r²SCAN gives monoclinic LiYO2 a vibrational free energy (50 K) of 64 meV/atom, a vibrational free energy (100 K) of 63 meV/atom, a vibrational free energy (200 K) of 55 meV/atom, a vibrational free energy (298 K) of 40 meV/atom, a vibrational free energy (600 K) of -44 meV/atom and a vibrational free energy (1000 K) of -211 meV/atom. r²SCAN gives Mn2GaCr3Se8 [R-3m] a vibrational free energy (50 K) of 31 meV/atom, a vibrational free energy (100 K) of 27 meV/atom, a vibrational free energy (200 K) of 9 meV/atom, a vibrational free energy (298 K) of -20 meV/atom, a vibrational free energy (600 K) of -153 meV/atom and a vibrational free energy (1000 K) of -388 meV/atom. r²SCAN predicts that tetragonal niobium oxyphosphate has a vibrational free energy (50 K) of 91 meV/atom, a vibrational free energy (100 K) of 90 meV/atom, a vibrational free energy (200 K) of 83 meV/atom, a vibrational free energy (298 K) of 70 meV/atom, a vibrational free energy (600 K) of -1 meV/atom and a vibrational free energy (1000 K) of -148 meV/atom. r²SCAN predicts that Mg2Si2AsP3 [C2] has a vibrational free energy (50 K) of 52 meV/atom, a vibrational free energy (100 K) of 50 meV/atom, a vibrational free energy (200 K) of 38 meV/atom, a vibrational free energy (298 K) of 18 meV/atom, a vibrational free energy (600 K) of -82 meV/atom and a vibrational free energy (1000 K) of -272 meV/atom.